DFT results

1. CaInI<sub>3</sub> in Pnma: HSE06 calculated least direct gap 3.64 eV, calculated band gap with spin-orbit coupling 3.53 eV, density 4.29 g/cm³, energy above competing phases 28 meV/atom
2. Ag<sub>2</sub>CdTiS<sub>4</sub> in I-42m: r2SCAN mean Bader basin volume (Ag) 21.9 Å³, mean Bader basin volume (Cd) 20.2 Å³, mean Bader basin volume (Ti) 10.6 Å³, mean Bader basin volume (S) 27.9 Å³
3. UHSeS in R3m: r2SCAN+rVV10 electron mass (in the ab plane) 5.6 m_e
4. Ca<sub>2</sub>InBiN in P4/mmm: r2SCAN states at the Fermi level 0.16 per eV per atom
5. NaLi2Y3S6 in C2/m: r2SCAN mean distance from the Na site to its 6 nearest neighbours 2.825 Å
6. Ta<sub>2</sub>MoS<sub>4</sub>Se<sub>2</sub> in P-6m2: rev-vdW-DF2 reflectance at 589 nm 35.17 %, refractive index at 589 nm 3.824, extinction coefficient at 589 nm 0.569, refractive index at 193 nm 2.053, extinction coefficient at 193 nm 2.032
7. MgSbO<sub>3</sub> in R3: the study of doping limits (r2SCAN, against HSE06's band edges) n-type doping limit below the conduction-band bottom 3.42 eV, p-type doping limit above the valence-band top 2.87 eV
8. Al4SeS3 in P1, on the lattice of Ga4SeS3: LDA hole mass (harmonic mean over directions) 0.465 m_e
9. Ni<sub>5</sub>Pt in P4/mmm: r2SCAN magnetisation 0.69 T, spin polarisation at Fermi level -75 %
10. rock-salt NiO(100)/cubic AlAs(110) heterojunction, fit 2: r2SCAN+rVV10 with HSE06 band edges valence offset (film less substrate) -1.48 eV, conduction offset (film less substrate) 1.17 eV
11. CuAu(101) in contact with Al-terminated V<sub>2</sub>AlC(0001): r2SCAN+rVV10 work of separation 3.26 J/m², work of adhesion (at most twice the metal's surface energy) 2.81 J/m², contact angle 0 degrees, spacing 2.04 Å
12. LiC<sub>5</sub>H<sub>3</sub>O<sub>2</sub>N<sub>4</sub>·2H<sub>2</sub>O in P1, hole carriers: HSE06 + spin-orbit coupling (remark: The holes are so heavy that they may hop rather than move in bands, which the calculation assumes) Seebeck coefficient at 900 K (doping 1e+18 per cm³) 787 μV/K, Seebeck coefficient at 900 K (doping 1e+19 per cm³) 588 μV/K, Seebeck coefficient at 900 K (doping 1e+20 per cm³) 389 μV/K, Seebeck coefficient at 900 K (doping 1e+21 per cm³) 185 μV/K
13. (110)-oriented Ag<sub>4</sub>CuZn<sub>5</sub> surface in P4/mmm, 4.2 Å thick film: r2SCAN surface energy 1.01 J/m2
14. (100)-oriented Ca<sub>4</sub>Ru<sub>2</sub>O<sub>9</sub> surface in P2<sub>1</sub>/c, top layer a half-occupied layer of Ca, then O and Ca: r2SCAN outer atoms move out from slab middle (Ca) -0.11 Å
15. MnNiCl<sub>6</sub> in P-31m: r2SCAN+rVV10 largest spin moment on one atom 3.007 μB
16. CaGeN<sub>2</sub> in Pna2<sub>1</sub>: HSE06 calculated least direct gap 4.24 eV, calculated band gap with spin-orbit coupling 4.24 eV
17. ZrV<sub>2</sub>Te<sub>4</sub> in Cm: r2SCAN (remark: doubtful: the gap is so narrow that the bands may be crossed or inverted) calculated band gap 0.05 eV
18. Zr8C2N3 in C2/m: r2SCAN elastic constant (C46) -23.9 GPa
19. AcRh<sub>2</sub>Al<sub>5</sub> in Immm: r2SCAN states at the Fermi level per eV per atom of its element (Ac 6d) 0.47, states at the Fermi level per eV per atom of its element (Ac 5f) 0.11, states at the Fermi level per eV per atom of its element (Rh 4d) 0.38, states at the Fermi level per eV per atom of its element (Al 3p) 0.29
20. Tl<sub>3</sub>PrNd<sub>2</sub>Se<sub>6</sub> in C2/m: r2SCAN+rVV10 nearest neighbours (Nd–Se) 2.96 Å, nearest neighbours (Pr–Se) 2.98 Å, nearest neighbours (Tl–Se) 3.30 Å
21. HfVCSi in Pmn2<sub>1</sub>: optB88-vdW (remark: doubtful: it includes the strain energy of another functional's geometry) formation energy -0.40 eV/atom
22. TiPt<sub>9</sub>In<sub>2</sub> in P4/mmm: r2SCAN absorption of a small sphere in water (400 to 700 nm) 9.8 μm²/μm³, absorption of a small sphere in water (700 to 1350 nm) 2.8 μm²/μm³
23. orthorhombic Cu<sub>3</sub>Sn(100)/foordite SnNb<sub>2</sub>O<sub>6</sub>(100) stack: r2SCAN+rVV10 (remark: this method failed a lab check: work of separation) work of separation 0.76 J/m²
24. IrAsS in Pca21, holes: r2SCAN + spin-orbit coupling Seebeck coefficient at 300 K (doping 1e+18 per cm³) 648 μV/K, Seebeck coefficient at 300 K (doping 1e+19 per cm³) 450 μV/K, Seebeck coefficient at 300 K (doping 1e+20 per cm³) 262 μV/K, Seebeck coefficient at 300 K (doping 1e+21 per cm³) 112 μV/K
25. Ca<sub>2</sub>Ni<sub>3</sub>ZnSi<sub>4</sub> in P-4m2: r2SCAN interband ε2 (0.5 eV) 68, interband ε2 (0.75 eV) 36, interband ε2 (1 eV) 27, interband ε2 (1.25 eV) 20, interband ε2 (1.5 eV) 15, interband ε2 (2 eV) 9.6
26. HfTe3 in P21/m, (001) surface: r2SCAN+rVV10 work function 5.04 eV
27. LaRhPdSnAs in P4/nmm: r2SCAN shear modulus 32.9 GPa, Young's modulus 90.2 GPa, Poisson ratio 0.37, density 8.63 g/cm³, hydrostatic bulk modulus 115 GPa
28. SrCaPdGa in Amm2: r2SCAN plasma frequency 4.12 eV, rms Fermi velocity 5.62 ×10⁵ m/s, resistivity times mean free path 17.6 ×10⁻¹⁶ Ω m², lowest plasma frequency 2.46 eV, highest plasma frequency 5.31 eV, resistivity times mean free path along best axis 11.2 ×10⁻¹⁶ Ω m²
29. RbNa2NiO2 in I4/mmm, (100) surface, ending in RbNa2NiO2 over RbNa2NiO2: r2SCAN moment within spheres of topmost atoms (Ni) 0.84 μB
30. a-Se<sub>39</sub>Te<sub>38</sub>Sb<sub>23</sub>: r2SCAN+rVV10 (remark: a learned potential made the glass; this method failed its lab check; its conductivities tend to be low) Allen-Feldman thermal conductivity (600 K) 0.151 W/(m K)
31. a-SiO<sub>2</sub>-B<sub>2</sub>O<sub>3</sub> (molar ratio 69.3:30.7): r2SCAN+rVV10 (remark: a learned potential made the glass) density 2.016 g/cm³, Young's modulus 36.294 GPa, mean coordination of the cations 3.523, mean bond length 1.518 Å, formation energy -2.775 eV/atom
32. orthorhombic calcium zirconate: r2SCAN strongest Raman line 435 cm-1, strongest Raman line percent of area 15, strongest Raman line efficiency 41 ×10⁻⁹ per cm per sr, total Raman efficiency 280 ×10⁻⁹ per cm per sr, mean electronic permittivity 4.27